Computed values

[r2SCAN] MnRu5Al6 (space group Immm): energy above hull (E_hull) = 0.0 meV per atom, cohesive energy = 5.42 eV/atom, D(EF) = 0.28 per eV per atom, bare Sommerfeld coefficient = 7.8 mJ/(mol K²), calculated density = 7.46 g/cm^3
[r2SCAN] SrAg (space group Pnma): energy above hull (E_hull) = 0.0 meV per atom, cohesive energy = 2.62 eV/atom, D(EF) = 0.57 per eV per atom, bare Sommerfeld coefficient = 2.66 mJ/(mol K²), calculated density = 5.14 g/cm^3 [lab value: SrAg (orthorhombic, Pnma): density = 5.13 g/cm³ (X-ray diffraction)]
[r2SCAN+rVV10] In2Te3 (space group P-3m1): energy above hull (E_hull) = 63 meV per atom, cohesive energy = 2.92 eV/atom, D(EF) = 0.37 per eV per atom, bare Sommerfeld coefficient = 4.40 mJ/(mol K²), calculated density = 6.46 g/cm^3, E_form (SOC) = -0.357 eV/atom [lab value: In2Te3 (F-43m): cohesive energy = 2.72 eV per atom (heats of formation), density = 5.8 g/cm³, formation enthalpy = -191.7 kJ/mol]
[r2SCAN] Li2AuGe (space group F-43m): energy above hull (E_hull) = 0.0 meV per atom, cohesive energy = 3.11 eV/atom, D(EF) = 0.25 per eV per atom, bare Sommerfeld coefficient = 2.32 mJ/(mol K²), calculated density = 7.99 g/cm^3, E_form (SOC) = -0.511 eV/atom
[r2SCAN] Y3Ag5Zn6 (space group Immm): energy above hull (E_hull) = 60 meV per atom, cohesive energy = 2.82 eV/atom, D(EF) = 0.45 per eV per atom, bare Sommerfeld coefficient = 14.7 mJ/(mol K²), calculated density = 7.53 g/cm^3
[r2SCAN] BaMg4Si2 (space group Cmmm): energy above hull (E_hull) = 35 meV per atom, cohesive energy = 2.87 eV/atom, D(EF) = 0.28 per eV per atom, bare Sommerfeld coefficient = 4.55 mJ/(mol K²), calculated density = 2.91 g/cm^3
[r2SCAN] Zr3AlC (space group Cmcm): energy above hull (E_hull) = 2 meV per atom, cohesive energy = 6.34 eV/atom, D(EF) = 0.67 per eV per atom, bare Sommerfeld coefficient = 7.85 mJ/(mol K²), calculated density = 5.70 g/cm^3
[r2SCAN] YScAs (space group I4/mmm): energy above hull (E_hull) = 47 meV per atom, cohesive energy = 4.84 eV/atom, D(EF) = 0.87 per eV per atom, bare Sommerfeld coefficient = 6.18 mJ/(mol K²), calculated density = 5.16 g/cm^3
[r2SCAN] RhIrZn2 (space group Cm): energy above hull (E_hull) = 43 meV per atom, cohesive energy = 4.18 eV/atom, D(EF) = 0.30 per eV per atom, bare Sommerfeld coefficient = 2.84 mJ/(mol K²), calculated density = 12.9 g/cm^3, E_form (SOC) = -0.297 eV/atom
[r2SCAN] La2PdAgGe2 (space group P-6m2): energy above hull (E_hull) = 17 meV per atom, cohesive energy = 4.62 eV/atom, D(EF) = 0.39 per eV per atom, bare Sommerfeld coefficient = 5.52 mJ/(mol K²), calculated density = 7.42 g/cm^3
[r2SCAN] MnFeN2 (space group R3m): energy above hull (E_hull) = 73 meV per atom, cohesive energy = 4.66 eV/atom, D(EF) = 0.38 per eV per atom, bare Sommerfeld coefficient = 3.60 mJ/(mol K²), calculated density = 5.33 g/cm^3
[r2SCAN] Zr2Co2Sn (space group P4/mbm): energy above hull (E_hull) = 20 meV per atom, cohesive energy = 5.22 eV/atom, D(EF) = 0.29 per eV per atom, bare Sommerfeld coefficient = 3.45 mJ/(mol K²), calculated density = 7.99 g/cm^3, E_form (SOC) = -0.401 eV/atom
[r2SCAN] MgIn2GaSn2 (space group Ibam): energy above hull (E_hull) = 81 meV per atom, cohesive energy = 2.64 eV/atom, D(EF) = 0.32 per eV per atom, bare Sommerfeld coefficient = 4.56 mJ/(mol K²), calculated density = 6.13 g/cm^3, E_form (SOC) = 0.009 eV/atom
[r2SCAN] Y2Zn3Ge4 (space group Cmce): energy above hull (E_hull) = 102 meV per atom, cohesive energy = 3.56 eV/atom, D(EF) = 0.31 per eV per atom, bare Sommerfeld coefficient = 6.66 mJ/(mol K²), calculated density = 6.55 g/cm^3
[r2SCAN] LaPd8Pt4 (space group I4/mmm): energy above hull (E_hull) = 35 meV per atom, cohesive energy = 4.91 eV/atom, D(EF) = 1.04 per eV per atom, bare Sommerfeld coefficient = 31.7 mJ/(mol K²), calculated density = 13.48 g/cm^3, E_form (SOC) = -0.337 eV/atom
[r2SCAN] LaPd6Si6 (space group Ibam): energy above hull (E_hull) = 0.0 meV per atom, cohesive energy = 5.04 eV/atom, D(EF) = 0.25 per eV per atom, bare Sommerfeld coefficient = 7.5 mJ/(mol K²), calculated density = 7.72 g/cm^3